DFT results

## Sr2SiS4 (P21/m, #11), neutral silicon vacancy defect, Si-rich conditions
r²SCAN+rVV10 results
defect formation energy: 4.80 eV